Computed values

We ran r2SCAN on FSSr (I4/mmm) and found that its unit-cell volume is 246.4 Å³ and its number of atoms in the cell is 12. We ran r2SCAN on As₂Ca₂O₁₀U (C2/m) and found that its unit cell volume (Z = 2) is 413.8 Å³. We ran r²SCAN+U on Sc3V2F15 (Amm2) and found that its conventional cell volume is 632.4 Å³, its number of formula units Z is 2 and its volume per atom is 15.81 Å³. When beta-potassium sulfate is calculated with r²SCAN+rVV10, the unit cell volume is 417.5 Å³, the number of atoms in the cell is 28 and the volume per atom is 14.91 Å³. When Br₆HfTi (P-31m) is calculated with rev-vdW-DF2, the volume of the unit cell is 232.2 Å³ and the number of formula units Z is 1. We ran PBEsol on ClCrN₂Zr (F222) and found that its volume of the unit cell (Z = 4) is 298.1 Å³. When Br₂ClY (C2/m) is calculated with rVV10, the conventional cell volume is 533.0 Å³ and the number of formula units Z is 4. When C₃NTi₄ (Cmmm) is calculated with r2SCAN, the cell volume V is 159.3 Å³ and the number of atoms in the cell is 16. When BiCo₂KSb₂Ta₂ (P3m1) is calculated with r2SCAN, the cell volume V is 183.1 Å³, the number of formula units Z is 1 and the volume per atom is 22.89 Å³. When B2 CuZn is calculated with optB88-vdW, the cell volume V is 26.56 Å³, the number of atoms in the cell is 2 and the volume per atom is 13.28 Å³. We ran r2SCAN on GeLi₂S₂Se₂Zn (C2) and found that its unit cell volume (16 atoms) is 340.3 Å³. We ran WC on InLaMgO₆Si (I-4) and found that its unit cell volume is 212.6 Å³ and its number of formula units Z is 2. We ran rev-vdW-DF2 on sulfur (P3₂21) and found that its unit-cell volume is 210.1 Å³ and its number of atoms in the cell is 9. When CaGeSi (R3m) is calculated with MACE-MPA-0 (machine-learned potential), the unit cell volume (hexagonal axes, 9 atoms) is 204.7 Å³. When B₂LuNi₂Rh (Imma) is calculated with r2SCAN, the unit cell volume (Z = 4) is 268.3 Å³. When As₂Mg₂O₈Sr (R-3) is calculated with r²SCAN+D3(BJ), the unit cell volume (hexagonal axes, 39 atoms) is 462.7 Å³.